cubic MnV2O4 (space group Fd-3m, no. 227)
functional: vdW-DF-cx
K_0: 174 GPa

tetragonal ordered Mg0.25Cd0.75At2 (space group I-42m, no. 121)
functional: rVV10
K_0: 16 GPa

triclinic C20H28N6O6 (space group P-1, no. 2)
functional: r²SCAN+rVV10
K_0: 14 GPa

rhombohedral Mn3CoSi4 (space group R3, no. 146)
functional: r²SCAN
K_0: 187 GPa